Calculated properties

SrZnAsF in P4/nmm, no. 129, missing F atom, at the defect's most favorable μ limit | r2SCAN with HSE06 band edges | formation energy with Fermi level in mid gap: 0.73 eV
SrLaInO4 in Pca21, no. 29, missing In atom, at the defect's most favorable μ limit | r2SCAN with HSE06 band edges (remark: further charges may be stable) | formation energy with Fermi level in mid gap: 1.80 eV
tetragonal platinum(II) sulfide, As incorporated on the S sublattice, at the defect's most favorable μ limit | r2SCAN with HSE06 band edges | formation energy with Fermi level in mid gap: 0.93 eV
RbZn(HSeO3)2Cl in P2/c, no. 13, missing O atom, 4g site at (0.03, 0.22, 0.93), under growth conditions most favorable to the defect | r2SCAN with HSE06 band edges (remark: further charges may be stable) | formation energy with Fermi level in mid gap: 1.57 eV
HgZn2Se3 in Cc, interstitial H, in the growth that favours it most | r2SCAN+rVV10 with HSE06 band edges | formation energy with Fermi level in mid gap: 1.34 eV
double perovskite tricalcium tungstate, Li incorporated on the Ca sublattice, 2a position (0, 0, 0), optimal growth conditions for forming this defect | r2SCAN with HSE06 band edges (remark: further charges may be stable) | formation energy with Fermi level in mid gap: 0.29 eV
Ba2TiS4 in Pnma, La on Ba's site, site 4c at 0.02 0.25 0.17, in the growth that favours it most | r2SCAN+rVV10 with HSE06 band edges (remark: further charges may be stable) | formation energy with Fermi level in mid gap: -0.05 eV
Zn2OS in I-42d, no. 122, Li incorporated on the Zn sublattice, at the defect's most favorable μ limit | r2SCAN with HSE06 band edges (remark: further charges may be stable) | formation energy with Fermi level in mid gap: 0.84 eV